Computed values

When AcNaTe2O8 [I-4, tetragonal] is calculated with r2SCAN, the energy above hull is 66 meV/atom, the cohesive energy is 4.43 eV/atom, the density is 5.90 g/cm³ and the formation energy with spin-orbit coupling is -1.768 eV/atom.

We ran r2SCAN on ScBaO2F [P4/mmm, tetragonal] and found that its energy above hull is 75 meV/atom, its cohesive energy is 6.24 eV/atom and its density is 5.37 g/cm³.

When In2Au2SeS3 [C2, monoclinic] is calculated with r²SCAN+rVV10, the energy above hull is 128 meV/atom, the cohesive energy is 3.48 eV/atom, the density is 6.73 g/cm³ and the formation energy with spin-orbit coupling is -0.365 eV/atom.

We ran r²SCAN+rVV10 on C10H14AuF3N5O2P [P-1, triclinic] and found that its energy above hull is 289 meV/atom, its cohesive energy is 4.57 eV/atom, its density is 2.34 g/cm³ and its formation energy with spin-orbit coupling is -0.420 eV/atom.

When potassium tetrafluorozincate [I4/mmm, tetragonal] is calculated with r2SCAN, the energy above hull is 0.0 meV/atom, the cohesive energy is 3.83 eV/atom and the density is 3.41 g/cm³.

When Re2CuBa4O12 [C2/m, monoclinic] is calculated with r2SCAN, the energy above hull is 0.0 meV/atom, the cohesive energy is 5.62 eV/atom, the density is 7.43 g/cm³ and the formation energy with spin-orbit coupling is -2.396 eV/atom.

When TiNpCdO6 [P-31c, trigonal] is calculated with r²SCAN+U, the energy above hull is 40 meV/atom and the density is 6.98 g/cm³.

When MnLiCs2Cl6 [C2/m, monoclinic] is calculated with r²SCAN+U+rVV10, the energy above hull is 0.0 meV/atom and the density is 3.38 g/cm³.

We ran r2SCAN on CuK3O2 [P4_12_12, tetragonal] and found that its energy above hull is 0.0 meV/atom, its cohesive energy is 3.21 eV/atom and its density is 2.93 g/cm³.

When CoP3O9 [P-1] is calculated with r²SCAN+U, the energy above hull is 65 meV/atom and the density is 2.91 g/cm³.

When CuKCl2F [I4/mcm, tetragonal] is calculated with r2SCAN, the energy above hull is 21 meV/atom, the cohesive energy is 3.33 eV/atom and the density is 3.17 g/cm³.

We ran r²SCAN+rVV10 on SnCs3Ge2Cl9 [P-3m1, trigonal] and found that its energy above hull is 43 meV/atom, its cohesive energy is 3.34 eV/atom, its density is 3.60 g/cm³ and its formation energy with spin-orbit coupling is -1.617 eV/atom.

We ran r2SCAN on SrZnO2 [Pnma] and found that its energy above hull is 0.0 meV/atom, its cohesive energy is 4.56 eV/atom and its density is 5.59 g/cm³.

When PbLa2Br2 [R-3m] is calculated with r²SCAN+rVV10, the energy above hull is 19 meV/atom, the cohesive energy is 4.51 eV/atom, the density is 5.96 g/cm³ and the formation energy with spin-orbit coupling is -1.620 eV/atom.

When CdCm6Si2S14 [P3, trigonal] is calculated with r2SCAN, the energy above hull is 0.0 meV/atom, the cohesive energy is 5.01 eV/atom, the density is 6.90 g/cm³, the net moment is 0.00 μB per formula unit and the formation energy with spin-orbit coupling is -1.753 eV/atom.

We ran r²SCAN+U on SrCo2As2O8 [P-1, triclinic] and found that its energy above hull is 0.0 meV/atom and its density is 4.81 g/cm³.

We ran r2SCAN on AlLa5Si2O13 [Pm, monoclinic] and found that its energy above hull is 5 meV/atom, its cohesive energy is 6.91 eV/atom and its density is 5.49 g/cm³.

When AuCsSe [Cmcm, orthorhombic] is calculated with r²SCAN+rVV10, the energy above hull is 0.0 meV/atom, the cohesive energy is 3.29 eV/atom, the density is 6.49 g/cm³ and the formation energy with spin-orbit coupling is -0.842 eV/atom.

When Np2NaKBr8 [P-1, triclinic] is calculated with r²SCAN+rVV10, the energy above hull is 88 meV/atom, the cohesive energy is 3.84 eV/atom, the density is 4.61 g/cm³ and the formation energy with spin-orbit coupling is -1.816 eV/atom.

When BeNaKH4 [P6_3, hexagonal] is calculated with r2SCAN, the energy above hull is 29 meV/atom, the cohesive energy is 2.47 eV/atom and the density is 1.28 g/cm³.

We ran r2SCAN on Ba2Mg(PO4)2 [P21/c] and found that its energy above hull is 4 meV/atom, its cohesive energy is 5.77 eV/atom and its density is 4.26 g/cm³.

When Ga2FeCl8 [C2/c, monoclinic] is calculated with r²SCAN+U+rVV10, the energy above hull is 0.0 meV/atom and the density is 2.88 g/cm³.

When PaOTeBr [R3m, rhombohedral] is calculated with r²SCAN+rVV10, the energy above hull is 11 meV/atom, the cohesive energy is 5.65 eV/atom, the density is 7.67 g/cm³ and the formation energy with spin-orbit coupling is -2.245 eV/atom.

When C13H8CuN4O6 [P-1, triclinic] is calculated with r²SCAN+rVV10, the energy above hull is 290 meV/atom, the cohesive energy is 5.26 eV/atom and the density is 2.03 g/cm³.

When PuScBr5 [P2_1/m, monoclinic] is calculated with r²SCAN+rVV10, the energy above hull is 29 meV/atom, the cohesive energy is 4.07 eV/atom, the density is 5.79 g/cm³ and the formation energy with spin-orbit coupling is -1.847 eV/atom.

We ran r2SCAN on Be2Cr Laves phase and found that its energy above hull is 12 meV/atom, its cohesive energy is 3.96 eV/atom and its density is 4.09 g/cm³. In experiments on it, the density is 4.34 g/cm³ (X-ray density).

We ran r2SCAN on SnAg2EuS4 [I222, orthorhombic] and found that its energy above hull is 42 meV/atom, its cohesive energy is 3.72 eV/atom, its density is 5.41 g/cm³ and its formation energy with spin-orbit coupling is -0.841 eV/atom.

When lapieite (NiCuSbS3) is calculated with r2SCAN, the energy above hull is 0.0 meV/atom, the cohesive energy is 3.71 eV/atom, the density is 5.02 g/cm³ and the formation energy with spin-orbit coupling is -0.385 eV/atom. Experiment gives it a density of 4.97 g/cm³ (lapieite).

When Th2NaCs3Se6 [C2/m, monoclinic] is calculated with r²SCAN+rVV10, the energy above hull is 0.0 meV/atom, the cohesive energy is 4.53 eV/atom, the density is 5.46 g/cm³ and the formation energy with spin-orbit coupling is -1.829 eV/atom.

When Rb2SHI [P2_1/m, monoclinic] is calculated with r²SCAN+rVV10, the energy above hull is 13 meV/atom, the cohesive energy is 2.93 eV/atom, the density is 3.18 g/cm³ and the formation energy with spin-orbit coupling is -1.223 eV/atom.

We ran r2SCAN on PtP2O6 [Pmna, orthorhombic] and found that its energy above hull is 0.0 meV/atom, its cohesive energy is 5.10 eV/atom, its density is 4.79 g/cm³ and its formation energy with spin-orbit coupling is -1.818 eV/atom.

When TiAuF6 [P-1, triclinic] is calculated with r²SCAN+U+rVV10, the energy above hull is 49 meV/atom, the density is 5.49 g/cm³ and the formation energy with spin-orbit coupling is -2.573 eV/atom.